Simulation summary

## Mg₂Cd₂Te₃Se (P4̄m2)
r²SCAN+rVV10 results
volume of the unit cell: 255.8 Å³
number of formula units Z: 1
volume per atom: 31.98 Å³

## HfTa₃Ga₂ intermetallic (Fmm2)
r2SCAN results
volume of the unit cell (Z = 4): 415.2 Å³

## In3O (P6322)
MS0 results
volume of the unit cell: 165.1 Å³
number of formula units Z: 2

## KLaTi₂O₆ (potassium lanthanum titanium oxide) (C2/m)
TM results
unit-cell volume (Z = 2): 339.8 Å³
volume per atom: 16.99 Å³

## LuBeC (lutetium beryllium carbide) (P4₂/mmc)
r2SCAN results
volume of the unit cell: 79.92 Å³
number of formula units Z: 2
volume per atom: 13.32 Å³

## CsH₂N (P2₁/m)
r2SCAN results
volume of the conventional unit cell: 143.2 Å³
number of atoms in the cell: 8

## CsMg₄P₃ (cesium magnesium phosphide) (Amm2)
HSEsol results
unit cell volume: 410.1 Å³
number of atoms in the cell: 16
volume per atom: 25.63 Å³

## Ti₂Ru₅ intermetallic (R3̄m)
HSE06 results
conventional cell volume (hexagonal axes, 21 atoms): 298.3 Å³

## cubic perovskite LaAlO₃
r2SCAN results
unit cell volume: 54.17 Å³
number of formula units Z: 1

## PtAu intermetallic (P4/nmm)
PBEsol results
unit cell volume (Z = 2): 63.92 Å³

## CuTa₁₅Si₆N₂₄ (P6̄2m)
r2SCAN results
unit cell volume: 504.2 Å³
number of formula units Z: 1
volume per atom: 10.96 Å³

## InN (P-6m2)
PBEsol results
volume of the unit cell: 26.04 Å³
number of atoms in the cell: 2